Simulation summary

According to hybrid DFT (HSE06), C15H15NO6S (P-1) has a theoretical E_g^dir of 3.46 eV and a theoretical E_gap with SO coupling of 3.40 eV.
At the r2SCAN+U level, CsSrVF6 (#74) shows a theoretical E_g^dir of 2.08 eV.
According to hybrid DFT (HSE06), Fr2NiF5 (#123) has a theoretical E_g^dir of 3.61 eV and a theoretical E_gap with SO coupling of 3.61 eV.
At the hybrid DFT (HSE06) level, ZnAlPS (R3m) shows a theoretical E_g^dir of 3.12 eV and a theoretical E_gap with SO coupling of 2.98 eV.
According to hybrid DFT (HSE06), C10H16N6O6 (#14) has a theoretical E_g^dir of 5.37 eV and a theoretical E_gap with SO coupling of 5.34 eV.
At the hybrid DFT (HSE06) level, RbAg2IrCl6 (#148) shows a theoretical E_g^dir of 3.69 eV, a theoretical E_gap with SO coupling of 3.61 eV and a theoretical smallest same-k valence-to-conduction gap with SOC of 3.62 eV.
According to hybrid DFT (HSE06), BaCaMg4Bi4 (P-3m1) has a theoretical E_g^dir of 1.07 eV.
According to hybrid DFT (HSE06), Rb2TlSbF6 (#146) has a theoretical E_g^dir of 5.35 eV, a theoretical E_gap with SO coupling of 4.82 eV and a theoretical smallest same-k valence-to-conduction gap with SOC of 5.02 eV.
At the PBE0 level, Na2Be4(B2O5)(BO3)2 (#1) shows a theoretical E_g^dir of 7.59 eV.
At the hybrid DFT (HSE06) level, C15H13Cl2NOS (#2) shows a theoretical E_g^dir of 2.42 eV and a theoretical E_gap with SO coupling of 2.35 eV.
According to HSEsol, Cd2TiSnO6 (P21/c) has a theoretical E_g^dir of 3.97 eV, a crystallographic density D_x of 7.23 g/cm³ and a decomposition energy (negative if stable) of 30 meV/atom.
At the hybrid DFT (HSE06) level, SrYb(OH)2Cl2 (#156) shows a theoretical E_g^dir of 2.30 eV, a theoretical E_gap with SO coupling of 1.61 eV and a theoretical smallest same-k valence-to-conduction gap with SOC of 1.69 eV.
According to hybrid DFT (HSE06), Li2MgI2Br2 (#65) has a theoretical E_g^dir of 4.60 eV, a theoretical E_gap with SO coupling of 4.33 eV and a theoretical smallest same-k valence-to-conduction gap with SOC of 4.44 eV.
According to DFT (r2SCAN), 2H-AuAlO2 (P63/mmc) has a theoretical E_g^dir of 2.15 eV.
At the hybrid DFT (HSE06) level, calcium metaborate(II) shows a theoretical E_g^dir of 7.92 eV and a theoretical E_gap with SO coupling of 7.90 eV.
At the hybrid DFT (HSE06) level, Li2NiCoF6 (#146) shows a theoretical E_g^dir of 5.20 eV.
At the hybrid DFT (HSE06) level, Tl2HoErSe4 (#10) (remark: 4f levels left out) shows a theoretical E_g^dir of 1.84 eV, a theoretical E_gap with SO coupling of 1.51 eV and a theoretical smallest same-k valence-to-conduction gap with SOC of 1.78 eV.
According to DFT (r2SCAN), LaNdZr2O7 (#74) (remark: 4f levels left out) has a theoretical E_g^dir of 4.33 eV.
At the hybrid DFT (HSE06) level, BaSr3O4 (Pm-3m) shows a theoretical E_g^dir of 3.93 eV, a theoretical E_gap with SO coupling of 3.81 eV and a theoretical smallest same-k valence-to-conduction gap with SOC of 3.81 eV.
At the PBE0 level, tricobalt tetroxide (#227) shows a theoretical E_g^dir of 4.31 eV.
According to hybrid DFT (HSE06), In2Sn2Te5 (#12) has a theoretical E_g^dir of 0.37 eV, a theoretical E_gap with SO coupling of 0.29 eV and a theoretical smallest same-k valence-to-conduction gap with SOC of 0.34 eV.
At the hybrid DFT (HSE06) level, RaBi2Mo4O16 (#15) shows a theoretical E_g^dir of 3.95 eV.
At the hybrid DFT (HSE06) level, Be3Al2C3 (#166) shows a theoretical E_g^dir of 2.77 eV.
According to hybrid DFT (HSE06), KBr2F8 (#12) has a theoretical E_g^dir of 1.35 eV.